{"formula": "RuIrBe2", "sg": "Fm-3m", "xc": "r²SCAN", "unit cell volume (16 atoms) [Å³]": 171.2}
{"formula": "ZrS", "sg": "P63/mmc", "xc": "HSE", "unit cell volume (Z = 2) [Å³]": 69.40}